DFT results

With r2SCAN+rVV10, we obtain for C14H15BrN2O (P21) a hole mass (along b) of 4.1 m_e, a hole mass (at 6° from [10−1]) of 14 m_e and a hole mass (at 22° from [101]) of 20 m_e.
Calculations on Li4CrRhO6 (P1, No. 1) with r2SCAN+U yield a hole mass (at 3° from [1−10]) of 2.5 m_e, a hole mass (at 12° from c) of 13 m_e and a hole mass (at 17° from [11−1]) of 21 m_e.
With r2SCAN+rVV10, we obtain for C10H13Cl2N3O4 (P-1) a hole mass (at 9° from [1−10]) of 4.5 m_e, a hole mass (at 12° from the normal to the ab plane) of 14 m_e and a hole mass (at 13° from [110]) of 31 m_e.
Calculations on Cs4UO2(CO3)3 (C2/c, No. 15) with DFT-r2SCAN yield a hole mass (along b) of 24 m_e.
With DFT-r2SCAN, we obtain for PdP2O6 (Pmna, No. 53) a hole mass (along b) of 4.1 m_e and a hole mass (along c) of 4.9 m_e.
With r2SCAN+rVV10, we obtain for C17H17NO (P21) a hole mass (along a) of 3.6 m_e and a hole mass (along b) of 24 m_e.
Calculations on Li2SnGeSe4 (Cm, No. 8) with r2SCAN+rVV10 yield a hole mass (along b) of 0.27 m_e, a hole mass (at 6° from the normal to the bc plane) of 0.72 m_e and a hole mass (at 6° from c) of 3.0 m_e.
Calculations on C16H15Br3S2 (P-1, No. 2) with r2SCAN+rVV10 yield a hole mass (at 10° from the normal to the ab plane) of 1.1 m_e, a hole mass (at 13° from a) of 9.0 m_e and a hole mass (at 8° from the normal to the ac plane) of 21 m_e.
Calculations on Rb5NpS6 (C2/m) with r2SCAN+rVV10 yield a hole mass (at 18° from c) of 2.7 m_e, a hole mass (at 18° from the normal to the bc plane) of 6.0 m_e and a hole mass (along b) of 11 m_e.
With r2SCAN+U, we obtain for Mg14NiVO16 (P4/mmm, No. 123) a hole mass (along c) of 29 m_e.
Calculations on Li2CaGeSe4 (I-42m) with DFT-r2SCAN yield a hole mass (in the ab plane) of 0.51 m_e and a hole mass (along c) of 1.4 m_e.
Calculations on RbLiCoCl4 (P21/m, No. 11) with r2SCAN+U+rVV10 yield a hole mass (along b) of 1.3 m_e and a hole mass (at 4° from c) of 39 m_e.
With r2SCAN+rVV10, we obtain for C9H9N3O5 (P-1, No. 2) a hole mass (at 11° from b) of 18 m_e.
Calculations on CaTiW(PO4)3 (Cc) with r2SCAN+U yield a hole mass (at 4° from the normal to the bc plane) of 16 m_e, a hole mass (at 4° from c) of 21 m_e and a hole mass (along b) of 21 m_e.
Calculations on Ca3BiRu4O14 (R-3m, No. 166) with DFT-r2SCAN yield a hole mass (in the ab plane) of 0.55 m_e and a hole mass (along c) of 46 m_e.
Calculations on C7H9CoNO7 (P-1, No. 2) with r2SCAN+U+rVV10 yield a hole mass (at 8° from [1−10]) of 1.5 m_e and a hole mass (at 15° from [110]) of 2.8 m_e.